DFT results

formula  symmetry  functional  electronic specific-heat coefficient γ [mJ/(mol K²)]
MoRh3Co2  P-6m2  PBEsol+DMFT  75.72